Calculated properties

Experiment gives CeO2 (Fm-3m) a band gap of 3.2 eV (bulk). At the PBE0 level, ceria (CeO2) (Fm-3m) shows a calculated band gap of 4.35 eV.